Simulation summary

## Ba2Pd2SeS3 (C2)
DFT-r2SCAN results
unit cell volume: 850.0 Å³
number of atoms in the cell: 32

## SSe<sub>3</sub>Sn<sub>2</sub> (Cm)
SevenNet-l3i5+D3(BJ) (machine-learned potential) results
unit-cell volume: 304.1 Å³
number of formula units Z: 2

## GaLa<sub>4</sub>Mg<sub>3</sub> (R-3m)
r2SCAN+SOC results
volume of the unit cell (hexagonal axes, 24 atoms): 721.1 Å³

## BCo<sub>4</sub>PSi<sub>2</sub> (P1)
DFT-r2SCAN results
unit cell volume (8 atoms): 78.88 Å³

## CdMn<sub>2</sub>Se<sub>4</sub>Zn (Pm)
MACE-MPA-0 (machine-learned potential) results
remark: not the ground state
volume of the conventional unit cell: 212.2 Å³
number of atoms in the cell: 8

## CGe<sub>5</sub> (P2<sub>1</sub>)
DFT-r2SCAN results
remark: doubtful: it relaxed to a cell whose proportions differ from the given one's by over 8%
conventional cell volume (Z = 2): 207.3 Å³
volume per atom: 17.28 Å³

## Co<sub>2</sub>V<sub>5</sub> (I4/mmm)
DFT-r2SCAN results
volume of the conventional unit cell: 174.9 Å³
number of formula units Z: 2

## MgBeSn2As4 (I-4)
r2SCAN+rVV10 results
volume of the unit cell: 392.8 Å³
number of atoms in the cell: 16

## Co<sub>3</sub>Fe<sub>2</sub>Pt<sub>2</sub> (C2/m)
DFT-PBEsol results
cell volume (14 atoms): 170.3 Å³
volume per atom: 12.16 Å³

## InSb<sub>2</sub>Se (P-1)
DFT-PBEsol results
volume of the unit cell: 245.7 Å³
number of formula units Z: 2

## IrP<sub>2</sub>Ti<sub>6</sub> (P-62m)
DFT-r2SCAN results
cell volume V: 138.6 Å³
number of formula units Z: 1

## Ca<sub>3</sub>PtSr (Cm)
DFT-r2SCAN results
volume of the conventional unit cell (Z = 4): 703.6 Å³
volume per atom: 35.18 Å³

## B2 CoAl (Pm-3m)
revTPSS results
unit cell volume (2 atoms): 22.46 Å³

## δ′-NbN (P63/mmc)
DFT-r2SCAN results
unit cell volume: 42.62 Å³
number of formula units Z: 2

## C<sub>2</sub>LiN<sub>4</sub>Sc (Pbcn)
DFT-r2SCAN results
cell volume V (32 atoms): 367.7 Å³

## SeZn (Cmc2<sub>1</sub>)
DFT-r2SCAN results
unit cell volume (8 atoms): 182.1 Å³

## C<sub>4</sub>Ge<sub>2</sub>Si<sub>3</sub>Sn<sub>3</sub> (Cm)
PET-OMAD-S (machine-learned potential) results
unit cell volume: 385.2 Å³
number of formula units Z: 2
volume per atom: 16.05 Å³

## Nb<sub>2</sub>P<sub>4</sub>TiW (Pmm2)
DFT-r2SCAN results
volume of the unit cell: 122.9 Å³
number of atoms in the cell: 8

## Mn<sub>8</sub>Si (I4/mmm)
vdW-DF2 results
cell volume V (Z = 2): 206.0 Å³

## MgO<sub>2</sub>Zn (Pna2<sub>1</sub>)
DFT-r2SCAN results
volume of the conventional unit cell: 189.2 Å³
number of formula units Z: 4

## Ba<sub>3</sub>OP<sub>2</sub>Zn (P4/mmm)
DFT-r2SCAN results
cell volume V (Z = 1): 219.0 Å³
volume per atom: 31.29 Å³

## Tl4SnSe3 (I4/mcm)
HSE06+D3 results
cell volume V: 848.0 Å³
number of formula units Z: 4

## Bi<sub>2</sub>S<sub>3</sub>Sb (P3m1)
PBE+rVV10L results
volume of the conventional unit cell (12 atoms): 323.6 Å³
volume per atom: 26.97 Å³

## FeB-type HfSi (Pnma)
SevenNet-0 (machine-learned potential) results
cell volume V (Z = 4): 137.6 Å³

## Mg<sub>4</sub>Pd<sub>7</sub>PtZr<sub>4</sub> (Cm)
DFT-HSE06 results
cell volume V: 570.7 Å³
number of formula units Z: 2

## 3R-Cl<sub>2</sub>Zr
r2SCAN-L results
cell volume (hexagonal axes): 201.1 Å³
number of atoms in the cell: 9

## CdMg<sub>26</sub>Se<sub>27</sub> (Fm-3m)
r2SCANh results
unit-cell volume (Z = 4): 4428 Å³

## Pt3AuZn4 (P4/mmm)
DFT-PBEsol results
volume of the unit cell (Z = 1): 114.7 Å³
volume per atom: 14.33 Å³

## CuMoPtTa (Pmmm)
r2SCAN+SOC results
cell volume V (Z = 1): 59.79 Å³

## Al3CuPtRu (No. 38)
HISS+SOC results
volume of the unit cell (Z = 2): 164.9 Å³

## Al<sub>3</sub>CuMn<sub>4</sub> (I4/mmm)
DFT-r2SCAN results
unit-cell volume: 214.6 Å³
number of atoms in the cell: 16
volume per atom: 13.41 Å³

## Mo2Si (I4/mcm)
DFT-r2SCAN results
conventional cell volume (12 atoms): 173.2 Å³